Computed values

[HSE] monoclinic HfO2 in P21/c, F(i)–Ca(Hf) pair (remark: Ca_Hf–F_i(-1) can rearrange into a lower defect; the host may rearrange around Ca_Hf–F_i(-1); Ca_Hf–F_i can rearrange into a lower defect; shallow levels aren't counted): maximum stable defect charge q = -1 e